DFT results

compound, space group, theory, remark, result
SrSiAs₂, "I4̄2d, No. 122", r2SCAN, -, unit cell volume 407.4 Å³; number of atoms in the cell 16
V6Pd7Zn8Al8, Fm-3m, PBE, -, unit-cell volume (Z = 4) 1781 Å³
SbRh₃, "Pm3̄m, No. 221", PBEsol, -, volume of the unit cell 60.02 Å³; number of formula units Z 1
TiRuIrAl, "P4mm, No. 99", PBEsol, -, cell volume V 55.19 Å³; number of atoms in the cell 4
CaScGa, "Pnma, No. 62", r2SCAN, -, unit cell volume (Z = 4) 298.6 Å³
ordered W₀.₅Mo₀.₅Co₃, "P6̄m2, No. 187", r2SCAN, doubtful, cell volume V (8 atoms) 91.33 Å³
RuOsTe₂S₂, "Pc, No. 7", optB86b-vdW, -, unit-cell volume 222.7 Å³; number of atoms in the cell 12; volume per atom 18.56 Å³
FeAs₃, "C2/c, No. 15", r2SCAN, -, volume of the unit cell 1135 Å³; number of formula units Z 16
MgSn3, Pm-3m, r2SCAN, -, unit cell volume 102.0 Å³; number of formula units Z 1; volume per atom 25.50 Å³
MgPt₂Ga, "Fm3̄m, No. 225", LAK, -, unit cell volume 246.2 Å³; number of atoms in the cell 16
Cs3AlTe3, P21/c, r²SCAN+rVV10, -, conventional cell volume (Z = 4) 1241 Å³
bismuth sulfoiodide (BiSI), "Pnma, No. 62", r2SCAN, -, unit cell volume (12 atoms) 430.8 Å³; volume per atom 35.90 Å³
Ti₃W₂Al, "P4/mmm, No. 123", PET-OMat-S (machine-learned potential), -, unit-cell volume 97.22 Å³; number of formula units Z 1
Ba₆Zn₂CdIn₃, "Immm, No. 71", PET-OMat-S (machine-learned potential), -, conventional cell volume 910.0 Å³; number of formula units Z 2
LiPbVO₄, "Fdd2, No. 43", r2SCAN, -, unit cell volume 751.0 Å³; number of formula units Z 8; volume per atom 13.41 Å³
Ba₄Ca₃MgGe₄, "Pm, No. 6", HSE06, -, unit cell volume (12 atoms) 388.6 Å³